HISS gives Ti4GePN2 [P-6m2, #187] a cell volume V (8 atoms) of 97.03 Å³.
r2SCAN meta-GGA predicts that Ca2Ga2O5 [Ima2, #46] has a cell volume V (Z = 4) of 434.7 Å³.